Computed values

Si, As at a substitutional site by hybrid DFT (HSE06) (remark: shallow levels aren't counted) → only thermodynamically stable charge state 1 e